Calculated properties

compound & space group & system & method & remark & energy of the pair relative to the two isolated defects [eV] \\
\hline
Be$_{7}$FeCu$_{8}$ & No. 139 & two dopants in close proximity & r2SCAN & doubtful & -0.296 \\